First-principles data

| formula | space group | functional | result |
|---|---|---|---|
| Pu$_{2}$Br$_{5}$ | P2$_{1}$/m | r²SCAN+rVV10 | DOS at E$_{F}$ with SOC 1.19 per eV per atom |
| Ga$_{2}$Pd$_{8}$B | C2/m | r2SCAN meta-GGA | L* 81; CIELAB a* -1; b* (CIELAB color) 4; chroma C* 4 |